{"compound": "Sc3Sn", "space_group": "P63/mmc", "method": "r2SCAN meta-GGA", "real permittivity ε′ at 633 nm": 4.1, "imaginary permittivity ε″ at 633 nm": 20}
{"compound": "tetragonal TiAl₃(101)/orthorhombic Ca₂SnO₄(010)", "method": "r2SCAN+rVV10", "shortest interatomic distance across the interface [Å]": 1.76, "interface dipole potential [eV]": 0.560}
{"compound": "Tl2NbO3F", "space_group": "I4mm", "method": "r2SCAN+rVV10", "electron density-of-states effective mass [m_e]": 1.5, "effective conduction band density of states (300 K) [cm^-3]": 4.7e+19, "energy difference between the first and second conduction bands [eV]": 1.29, "hole effective mass m_p* [m_e]": 1.0, "m_dh* [m_e]": 4.0, "hole effective density of states (Nv) at 300 K [cm^-3]": 2e+20}
{"compound": "AgInSe₂", "space_group": "R-3m", "method": "r2SCAN meta-GGA", "D(E_F) [per eV per atom]": 0.15}